Simulation summary

Formula & Symmetry & Functional & Result \\
\hline
FrPdF3 & R-3m & HSE06 & volume of the conventional unit cell (hexagonal axes) 1139 Å³; number of atoms in the cell 60; volume per atom 18.98 Å³ \\
triclinic AsNaO7P2 & P1 & r²SCAN & unit cell volume (Z = 1) 138.4 Å³ \\
AgGaY$_2$ & Fm$\bar{3}$m & WC & volume of the conventional unit cell 363.5 Å³; number of atoms in the cell 16 \\
CrLi$_2$Se$_2$Br & R$\bar{3}$m & r²SCAN+rVV10 & volume of the unit cell (hexagonal axes, 18 atoms) 335.5 Å³; volume per atom 18.64 Å³ \\
Ba4Mn3O10 & Cmce & HSE06 & unit cell volume (68 atoms) 946.6 Å³ \\
MgRbBO$_3$ & P2$_1$3 & r²SCAN & conventional cell volume (Z = 4) 333.6 Å³ \\
AuInSSe & R3m & PET-OMat-S (machine-learned potential) & volume of the conventional unit cell (hexagonal axes, Z = 3) 257.1 Å³ \\
Zn$_4$Au$_5$ & P6$_3$/mcm & r²SCAN & conventional cell volume (Z = 2) 288.7 Å³ \\
BiInZr$_6$ & Pm$\bar{3}$ & PET-MAD-S 1.6 (machine-learned potential) & volume of the conventional unit cell (Z = 1) 183.2 Å³ \\
TiGe2 & P6222 & HISS & unit cell volume (9 atoms) 138.2 Å³; volume per atom 15.36 Å³ \\
RbGeIBr2 & P21/m & r²SCAN+rVV10 & unit cell volume 357.6 Å³; number of atoms in the cell 10; volume per atom 35.76 Å³ \\
LiB2O2N & Cc & r²SCAN & volume of the unit cell 161.8 Å³; number of formula units Z 4 \\
InAl$_3$As$_4$ & P$\bar{4}$3m & PBE & cell volume V 199.1 Å³; number of atoms in the cell 8 \\
tetragonal potassium azide & - & RPBE & unit cell volume (Z = 4) 311.5 Å³ \\
Ta$_6$Sr$_5$O$_{20}$ & P2$_1$ & r²SCAN+rVV10 & volume of the conventional unit cell 851.9 Å³; number of formula units Z 2; volume per atom 13.74 Å³ \\
Sn$_2$Au$_2$Mg$_2$Sr & R$\bar{3}$m & r²SCAN & cell volume (hexagonal axes, Z = 3) 502.0 Å³; volume per atom 23.91 Å³ \\